Computed values

Compound  Symmetry  Theory  Result
PdAu2Sn6  C2/m  r²SCAN  closest Pd–Sn contact distance 2.72 Å; closest Au–Sn contact distance 2.75 Å
Sr2InIO6  C2/m  r²SCAN  closest I–O contact distance 2.09 Å; closest In–O contact distance 2.16 Å; closest Sr–O contact distance 2.49 Å
Zr-Nb-Zn compound Zr<sub>3</sub>NbZn<sub>2</sub>  Cmmm, no. 65  r²SCAN  closest Zr–Nb contact distance 2.91 Å; closest Zr–Zn contact distance 2.91 Å
thulium iron silicide (Tm<sub>3</sub>FeSi<sub>3</sub>)  C2/m, no. 12  r²SCAN  closest Fe–Si contact distance 2.36 Å; shortest Si–Si bond length 2.49 Å; closest Tm–Si contact distance 2.86 Å